Calculated properties

| Formula | Space group | Case | Functional | Remark | Result |
|---|---|---|---|---|---|
| Sr3Ga4O9 | P-1 | (010) surface, ending in O over Ga, from the bulk band edges | HSE | - | surface ionization energy 7.29 eV |
| (110) zinc-blende BP surface | F-43m | - | r²SCAN | - | surface ionization energy 5.68 eV |
| (010) monoclinic ZnMnSi2O6 surface | P21/c | - | r2SCAN+U | - | surface ionization energy 6.26 eV |
| (11-20) rhombohedral Cs4BeP2 surface | R-3m | 6.0 Å film | GGA-PBEsol | - | surface ionization energy 1.70 eV |
| (010) triclinic InAsO4·H2O surface | P-1 | top layer O, then H, from the bulk band edges | r²SCAN | - | surface ionization energy 7.40 eV |
| (001) tetragonal AlTa2O6 surface | P42/mnm | top layer TaO2, then AlO2, from the bulk band edges | HSE | - | surface ionization energy 5.58 eV |
| Cu2ZnSnSeS3 | P1 | (11-1) surface, ending in S over CuZn, from the bulk band edges | r²SCAN | - | surface ionization energy 5.62 eV |
| (100) monoclinic Y2WO6 surface | - | top layer half a layer of YO2, then O, from the bulk band edges | HSE | - | surface ionization energy 7.70 eV |
| (10-14) rhombohedral AgCoF3 surface | R-3c | top layer F, then AgCoF, from the bulk band edges | r2SCAN+U | - | surface ionization energy 6.59 eV |
| (001) monoclinic AgP3Se6 surface | C2 | - | r2SCAN+D4 | - | surface ionization energy 5.51 eV |
| (100) monoclinic Ga5P2As2Sb surface | C2 | 13.4 Å film | r²SCAN | - | surface ionization energy 4.91 eV |
| (001) monoclinic Ba2FeO4 surface | P21/c | top layer Ba, then O, from the bulk band edges | HSE | - | surface ionization energy 4.42 eV |
| (001) monoclinic DyMoO4Cl surface | C2/m | top layer Cl, then Dy, 2 O, O and Mo, from the bulk band edges | r²SCAN | 4f levels left out | surface ionization energy 8.96 eV |
| monoclinic ZrTi2SnSe8 | P2/m | 2D slab, 1 layer | r2SCAN+D3(BJ) | - | surface ionization energy 5.83 eV |
| CuPS3 | P42/mnm | (100) surface, ending in 2 S over S, from the bulk band edges | r²SCAN | - | surface ionization energy 5.53 eV |
| (100) tetragonal Zn5S4Te surface | I-4 | 8.7 Å film | r²SCAN | - | surface ionization energy 5.86 eV |
| (11-20) rhombohedral KTlI2 surface | R-3m | 4.9 Å film | HSE | - | surface ionization energy 6.03 eV |
| (201) monoclinic La2Te4O11 surface | C2/c | top layer O, then Te, from the bulk band edges | HSE | - | surface ionization energy 6.82 eV |
| PdSO4 | C2/c | (11-1) surface, ending in O over SO, from the bulk band edges | HSE | - | surface ionization energy 8.43 eV |
| BaTeF6 | Fdd2 | (110) surface, ending in 2 F (out of 3 F) over half a plane of F, half a plane of Te, BaF, F, F, half a plane of F, F (out of 3 F) and 2 F, from the bulk band edges | HSE | - | surface ionization energy 9.65 eV |
| (110) orthorhombic GaAlNP surface | Pmc21 | 9.1 Å film | GGA-PBEsol | - | surface ionization energy 5.33 eV |
| Tl5Se2I | I4/mcm | (101) surface, ending in half a plane of Tl over Se, from the bulk band edges | HSE | - | surface ionization energy 4.14 eV |
| Ta4Rh5Sb5 | I-4 | (110) surface, ending in half a plane of Sb over Rh, from the bulk band edges | r²SCAN | - | surface ionization energy 4.81 eV |
| (31-2) monoclinic Bi2MgS4 surface | C2/m | top layer S, then Bi, from the bulk band edges | HSE | - | surface ionization energy 5.62 eV |
| Cd4Te3Se | Pmm2 | (100) surface, ending in Cd2TeSe over Cd2Te2, from the bulk band edges | HSE | - | surface ionization energy 5.75 eV |
| monoclinic InSbS | Cm | 2D slab, 1 layer | GGA-PBEsol | doubtful | surface ionization energy 6.32 eV |
| (10-11) Ba5V3O12F apatite surface | - | top layer half a layer of O, then Ba, half a layer of O and O, from the bulk band edges | HSE | - | surface ionization energy 6.67 eV |
| (112) tetragonal Ti2Pt2GaBi surface | I-42d | top layer GaBi, then Pt, from the bulk band edges | r²SCAN | - | surface ionization energy 4.91 eV |
| (101) triclinic K4SnO4 surface | P-1 | top layer K, then K and O, from the bulk band edges | HSE | - | surface ionization energy 4.27 eV |
| NiMn4O8 | C2/m | (100) surface, ending in O over NiMn2O2, from the bulk band edges | HSE | - | surface ionization energy 6.54 eV |
| (110) monoclinic Ag2Ga2Te3S surface | C2 | top layer Te, then Ga, Te and Ga, from the bulk band edges | HSE | - | surface ionization energy 5.55 eV |
| CaAuSb | - | (10-10) film, about 8 Å thick | GGA-PBEsol | - | ionization potential 4.33 eV |